Meep, on r²SCAN predicts that Cr2VTe4 (C2/m) has a WGP ER (λ = 365 nm) of 24.8 dB and a wire-grid polarizer transmittance at 365 nm of 66 %.